Computed values

r²SCAN run on hexagonal BaTiHO₂ finished: volume of the unit cell (30 atoms) = 401.7 Å³, volume per atom = 13.39 Å³
r²SCAN-L run on hexagonal VB₂ finished: volume of the unit cell = 23.40 Å³, number of atoms in the cell = 3
r²SCAN+rVV10 run on Rb₅Sn₂I₃ in C2, #5 finished: unit cell volume (Z = 4) = 1916 Å³
r²SCAN+rVV10 run on K2ThCl6 in I4/m finished: unit cell volume (Z = 2) = 550.4 Å³